## Ag2AuBi intermetallic [P4/mmm]
DFT (r2SCAN) results
permittivity at 633 nm (ε1): -12
permittivity at 633 nm (ε2): 14

## scandium magnesium antimonide (ScMgSb) [P4/nmm]
DFT (r2SCAN) results
permittivity at 633 nm (ε1): 15
permittivity at 633 nm (ε2): 12